DFT results

crystal  space group  theory  remark  result
melt-quenched amorphous germanium-antimony-tellurium (15 at.% Ge, 47 at.% Sb and 38 at.% Te)  -  r2SCAN+rVV10  a learned potential made the glass  density 5.92 g/cm³
CuIrHf  No. 63  r²SCAN  -  bulk modulus 196 GPa